Crystal & Symmetry & Method & Remark & Ru$_{5}$Si–Ru$_{5}$Ge mixing energy (Cmmm endmembers as reference) [meV/atom] \\
\hline
Ru10SiGe & C2/m & AM05 & doubtful: it includes the strain energy of another functional's geometry & 1.517 \\